We ran EAM (force field) on FeCoNi2 [Fm-3m] and found that its unit cell volume (Z = 4) is 180.7 Å³.
We ran DFT-r2SCAN on HfTaNb₂C₄ [P4/mmm, no. 123] and found that its unit cell volume is 91.82 Å³, its number of formula units Z is 1 and its volume per atom is 11.48 Å³.
When InRuO₄ [R3̄m, no. 166] is calculated with DFT-r2SCAN, the cell volume (hexagonal axes) is 187.2 Å³ and the number of formula units Z is 3.
When IrCu₂Ni [I4/mmm, no. 139] is calculated with DFT-PBEsol, the volume of the unit cell (8 atoms) is 95.29 Å³.
When Ba3SrTa2O9 [P63/m] is calculated with DFT-PBEsol, the unit cell volume is 487.5 Å³ and the number of atoms in the cell is 30.
When Mg₄FeO₅ [P2₁/m, no. 11] is calculated with r2SCAN+U, the unit cell volume (Z = 2) is 224.0 Å³.
When Tm₂CdGe₂ [P4/mbm, no. 127] is calculated with DFT-r2SCAN, the unit cell volume (Z = 2) is 213.4 Å³.
We ran DFT-PBE on Ag4Sn3Se5 [C2] and found that its cell volume V is 602.6 Å³ and its number of formula units Z is 2.
We ran DFT-r2SCAN on In₂AlGaP₄ [Cm, no. 8] and found that its unit-cell volume is 366.6 Å³ and its number of formula units Z is 2.
We ran HSE06+D3 on CF₄ [C2/c, no. 15] and found that its volume of the conventional unit cell is 268.6 Å³, its number of formula units Z is 4 and its volume per atom is 13.43 Å³.
When AlGa₃Sb₃As [Amm2, no. 38] is calculated with r2SCAN+rVV10, the unit-cell volume is 434.8 Å³ and the number of atoms in the cell is 16.
We ran DFT-r2SCAN on Pt₃Pd₂Cu [P3̄m1, no. 164] and found that its cell volume V is 87.81 Å³ and its number of formula units Z is 1.